Computed values

monoclinic RhMnSe4 (P2/m, no. 10); r²SCAN+rVV10; heat of formation -0.56 eV per atom
tetragonal Zn4AgPd3Sr2 (P-4m2, no. 115); r2SCAN; heat of formation -0.50 eV per atom
orthorhombic NbTa2VC4 (Pmmm, no. 47); HSE06 (remark: doubtful: it includes the strain energy of another functional's geometry); heat of formation -0.65 eV per atom
LiZnGaAs2 (P-4m2); r²SCAN+rVV10; heat of formation -0.51 eV per atom
double perovskite SmBa2SbO6; HSE06; heat of formation -2.70 eV per atom
trigonal W2TaMo2N5 (P3m1, no. 156); HSE06 (remark: doubtful: it includes the strain energy of another functional's geometry); heat of formation -0.35 eV per atom
magnetoplumbite-type strontium hexagallate; r2SCAN; heat of formation -2.17 eV per atom
hexagonal VYB4 (P6/mmm, no. 191); MS-B86bl; heat of formation -0.67 eV per atom
tetragonal In12ScSr3 (P4/mmm, no. 123); r2SCAN; heat of formation -0.38 eV per atom
cubic PbHgNaAs (F-43m, no. 216); r²SCAN+rVV10; heat of formation -0.18 eV per atom
hexagonal WO3 (P6/mmm); r2SCAN; heat of formation -2.27 eV per atom [measured: WO3 (yellow, P21/c): formation enthalpy -840 kJ/mol (298 K)]
Ca4Sb6O19 (I23); r2SCAN; heat of formation -2.11 eV per atom
triclinic Ti2PdS6 (P-1, no. 2); r²SCAN+rVV10; heat of formation -1.00 eV per atom
tetragonal scandium oxyorthosilicate (I41/amd, no. 141); r2SCAN; heat of formation -3.51 eV per atom
Zr3Cu2In (P4/mmm); BEEF-vdW; heat of formation -0.17 eV per atom
orthorhombic Np2RbCl11 (Ibam, no. 72); r²SCAN+U; heat of formation -1.76 eV per atom
monoclinic CoCaSi2O6 (C2/c, no. 15); r²SCAN+U; heat of formation -2.89 eV per atom
tetragonal In3Fe (P42/mnm, no. 136); r²SCAN+rVV10; heat of formation 0.06 eV per atom
tetragonal Y3Si6N11 (P4bm, no. 100); r2SCAN; heat of formation -1.53 eV per atom
orthorhombic CdNaCs2As2 (Ibam, no. 72); r²SCAN+rVV10; heat of formation -0.52 eV per atom
trigonal Al4GaInSb6 (P3m1, no. 156); PET-MAD-S 1.6 (machine-learned potential); heat of formation -0.24 eV per atom
Ag4Ru5 (I4/mmm); PET-OMat-S (machine-learned potential); heat of formation 0.19 eV per atom
rhombohedral IrCa2B (R3m, no. 160); r²SCAN+rVV10; heat of formation -0.43 eV per atom
orthorhombic CuCoWTi (Pmmm, no. 47); PBEsol; heat of formation 0.02 eV per atom